First-principles data

crystal	symmetry	method	remark	result
YTi₇Si₈O₂₈	P1, No. 1	r²SCAN+U	-	unit cell volume 495.0 Å³; number of atoms in the cell 44; volume per atom 11.25 Å³
K₃F₂Br	Immm, No. 71	WC	-	unit cell volume 300.5 Å³; number of formula units Z 2
Ca₄PtO₆	C2/m, No. 12	r²SCAN	-	unit cell volume 301.0 Å³; number of atoms in the cell 22
Ga₄Al₂N₃P₃	C222, No. 21	r²SCAN	-	unit cell volume 365.7 Å³; number of atoms in the cell 24; volume per atom 15.24 Å³
Hg₂PoTe	P4/mmm, No. 123	OFR2	-	unit cell volume 114.0 Å³; number of atoms in the cell 4; volume per atom 28.49 Å³
NASICON Na₄Hf₂Si₃O₁₂	-	r²SCAN	-	unit cell volume (hexagonal axes) 1598 Å³; number of atoms in the cell 126
B₆As₅Sb	Pm, No. 6	HSE06	-	unit cell volume 171.2 Å³; number of formula units Z 1; volume per atom 14.27 Å³
NaPdInF₆	P-31c, No. 163	r²SCAN	-	unit cell volume 256.3 Å³; number of formula units Z 2
Y₂GaAlN₄	C2/m, No. 12	r²SCAN	-	unit cell volume 187.0 Å³; number of atoms in the cell 16
Ca₂YNbO₆	R3, No. 146	PBEsol	-	unit cell volume (hexagonal axes, Z = 3) 398.4 Å³
La2CuTiO6	P21/c	HSE06	-	unit cell volume 245.8 Å³; number of formula units Z 2; volume per atom 12.29 Å³
Ir₂Zn₂B	Cmcm, No. 63	r²SCAN	-	unit cell volume (60 atoms) 759.0 Å³; volume per atom 12.65 Å³
Sr2TiPtO6	I4/m	PBEsol	-	unit cell volume 239.5 Å³; number of formula units Z 2
IrSbTe	P2₁3, No. 198	PBEsol	-	unit cell volume (Z = 4) 262.5 Å³
tin tetrafluoride	I4/mmm, No. 139	optB86b-vdW	-	unit cell volume (10 atoms) 133.9 Å³
sodium nickelate	Pmmn, No. 59	PET-OMat-S (machine-learned potential)	-	unit cell volume (8 atoms) 83.13 Å³
trigonal Cr₅S₆	-	r²SCAN	not the ground state	unit cell volume (Z = 2) 376.2 Å³
LaPd₂As₂	P4/nmm, No. 129	r²SCAN	-	unit cell volume (Z = 2) 197.1 Å³
Sn₄HfS₄Se₆	P3m1, No. 156	HSE06+D3	-	unit cell volume 377.4 Å³; number of atoms in the cell 15
hexagonal close-packed palladium	-	MEAM (force field)	-	unit cell volume (2 atoms) 29.46 Å³
MgCrN₂	P6₃/mmc, No. 194	r²SCAN-L	-	unit cell volume (Z = 2) 68.59 Å³
GaAl₂As₃	P3m1, No. 156	CHGNet 0.3.0 (machine-learned potential)	-	unit cell volume (12 atoms) 283.8 Å³; volume per atom 23.65 Å³
Ag₂InGaTe₄	I-42m, No. 121	r²SCAN	-	unit cell volume 516.5 Å³; number of formula units Z 2; volume per atom 32.28 Å³
AlGa2N3	P3m1	LDA	-	unit cell volume (12 atoms) 129.3 Å³